DFT results

compound  symmetry  method  remark  result
orthorhombic CuSe2(101) covered by tetragonal RuO2(110)  -  r²SCAN+rVV10  -  work of separation 0.96 J/m²; shortest distance across 1.80 Å; contact potential 0.28 eV
ScCo4In  F-43m  DFT-r2SCAN  -  mean Bader basin volume (Sc) 10.4 Å³; mean Bader basin volume (Co) 13.7 Å³; mean Bader basin volume (In) 17.9 Å³
Mg6NbO8  Pmma  DFT-r2SCAN  -  energy of formation -2.90 eV/atom
VF4  I4/mmm  r²SCAN+U+rVV10  -  calculated band gap 1.92 eV
LaCoIrGe2  I-4m2  DFT-r2SCAN  -  mean Bader charge (La) 1.58 e; mean Bader charge (Co) -0.04 e; mean Bader charge (Ir) -1.14 e; mean Bader charge (Ge) -0.20 e
CaCePd2As2  P-3m1  DFT-PBEsol  doubtful: the average over energy may be far from the value at the Fermi level itself, and can even change the other way  density of states within about 0.2 eV of the Fermi level 2.204 states/eV per atom
YIrSb  Pnma  DFT-r2SCAN  -  shear modulus 52.1 GPa; Young's modulus 139 GPa; Poisson ratio 0.33; density 10.5 g/cm³; hydrostatic bulk modulus 133 GPa; universal anisotropy index 0.47
Hf2Mo  C2/m  DFT-PBEsol  doubtful: it relaxed to a cell whose proportions differ from the given one's by over 8%  volume 19.1 Å³/atom